r2SCAN+U gives orthorhombic GeNiO6W (No. 60) (remark: the magnetic order is undecided) a magnetic moment of 2.00 μB per formula unit.
PBEsol predicts that Fe2SeTe (Pmmn) (remark: doubtful; another spin order may be lower) has a magnetic moment of 3.26 μB per formula unit.
r²SCAN predicts that trigonal Cr3MgTe6 (No. 162) has a magnetic moment of 8.19 μB per formula unit.
optPBE-vdW gives rhombohedral BaF6Ru (No. 166) (remark: other calculations of this phase find no net moment) a magnetic moment of 2.0 μB per formula unit.
r2SCAN+rVV10 predicts that Cs4MnS4 (Immm) has a magnetic moment of 0.00 μB per formula unit.
PBE predicts that hexagonal perovskite Cl3NiRb (remark: other calculations of this phase find no net moment) has a magnetic moment of 2.0 μB per formula unit.
r2SCAN+rVV10 gives rhombohedral Cl6Na2PbTl (No. 146) a magnetic moment of 0.00 μB per formula unit.
r²SCAN predicts that tetragonal CaIn7SrZn (No. 99) has a magnetic moment of 0.00 μB per formula unit.
r²SCAN predicts that monoclinic Al2FeRu (No. 10) has a magnetic moment of 0.00 μB per formula unit.
HISS predicts that rhombohedral Ag3Mn3S8V (No. 166) has a magnetic moment of 13.00 μB per formula unit.
r2SCAN-L predicts that hexagonal Ge2Ir3SiV3 (No. 189) (remark: another spin order may be lower) has a magnetic moment of 5.64 μB per formula unit.
r2SCAN+rVV10 predicts that cubic NbTa3 (No. 225) has a magnetic moment of 0.00 μB per formula unit.